Calculated properties

r2SCAN+rVV10 with HSE06 band edges gives a bilayer with SnSb2Te4 on top of In2Se3-oct (remark: unreliable, as it has next to no gap; this method failed a lab check: barrier for holes) a ΔEv (In2Se3-oct relative to SnSb2Te4) of -1.70 eV.
r2SCAN predicts that Y2Pd3Al5 [Ibam] has an Im ε_inter at ħω = 0.5 eV of 65, an Im ε_inter at ħω = 0.75 eV of 56, an Im ε_inter at ħω = 1 eV of 47, an Im ε_inter at ħω = 1.25 eV of 29, an Im ε_inter at ħω = 1.5 eV of 21 and an Im ε_inter at ħω = 2 eV of 14.
r2SCAN+rVV10 predicts that SrScSb [P4/nmm] has a PDOS(EF) of strontium 4d orbitals per eV per atom of Sr of 0.58, a PDOS(EF) of scandium 3d orbitals per eV per atom of Sc of 0.91, a PDOS(EF) of antimony 5s orbitals per eV per atom of Sb of 0.010 and a PDOS(EF) of antimony 5p orbitals per eV per atom of Sb of 0.064.
r2SCAN predicts that BiPd2Mg2 [No. 127] has a PDOS(EF) of palladium 4d orbitals per eV per atom of Pd of 0.18, a PDOS(EF) of bismuth 6s orbitals per eV per atom of Bi of 0.057 and a PDOS(EF) of bismuth 6p orbitals per eV per atom of Bi of 0.64.
PBE0 gives the C_{B}–S_{N} center in zinc blende BN (remark: C_B–S_N(0) can rearrange into a lower defect; C_B–S_N can rearrange into a lower defect) a transition level ε(0/+1) measured from the VBM of 4.57 eV.
r2SCAN gives Rb3BO3 [No. 14] a splitting of the top two valence bands of 0.00 eV.
r2SCAN+rVV10 gives Zr4PTe4 [No. 12] a theoretical bandgap of 0.00 eV.
r2SCAN gives ordered Ga0.6Al0.4P0.6Sb0.4 [No. 44] ((001) in-plane biaxial strain of -3%) an a of 3.933 Å, a lattice parameter b of 19.73 Å, a cell length c of 5.848 Å, a mass density of 4.388 g/cm³, an avg. NN distance rNN of 2.395 Å and a smallest first-neighbour distance of antimony of 2.564 Å.
r2SCAN gives Al4Au3SrBaAs [No. 25] a DOS within ~0.2 eV of EF of 0.454 states/eV per atom.
r2SCAN+rVV10 with HSE06 band edges gives the point defect Va_{Li} in InLiK2As2 [No. 64] a transition level ε(−1/0) measured from the VBM of 0.07 eV and a transition level ε(−1/0) measured down from the CBM of 1.35 eV.
r2SCAN with HSE06 band edges gives the point defect N_{O} in BaSbO4B [No. 62] (crystallographic site 8d, x/a = 0.21, y/b = 0.51, z/c = 0.39) a zero-phonon line for electron capture in charge state 0 of 3.04 eV, a relaxation energy for electron capture in charge state 0 of 1.23 eV, a mean phonon energy ħω for electron capture at q = 0 of 59 meV, a lower bound on the Huang–Rhys factor S for electron capture in charge state 0 of 21.0, a classical nonradiative multiphonon (NMP) barrier for electron capture in charge state 0 of 0.67 eV and an emission peak energy for radiative electron capture in charge state 0 of 1.81 eV.
r2SCAN gives Sr2HfNbO6 [P4/mmm] a modulus of rigidity of 95.0 GPa, an elastic modulus (E) of 242 GPa, a Poisson's ratio of 0.28, a mass density of 6.63 g/cm³, a bulk modulus of 180 GPa and a universal anisotropic index of 0.49.
HSE06 gives Al5W [No. 155] (+2.4% uniaxial strain parallel to [1-100]) a DOS within ~0.2 eV of EF of 0.240 states/eV per atom, a total energy per atom referenced to zero strain of 4.626 meV/atom and an applied uniaxial stress (σ > 0 for tension) of 3.667 GPa.
r2SCAN gives MgP2 [No. 14] a mean Bader effective charge QB of Mg of 1.61 e and a mean Bader effective charge QB of P of -0.81 e.
PET-OMAD-S (machine-learned potential) gives ordered Sn0.2Ge0.8S0.6Te0.4 [No. 160] ((0001) in-plane biaxial strain of +0.8%) a total energy per atom referenced to zero strain of 0.685 meV/atom and a direction-averaged in-plane stress σip (positive for tension) of 0.605 GPa.
r2SCAN predicts that BiZr2 [No. 63] has a net magnetic moment μ of 0.17 μ_B/atom.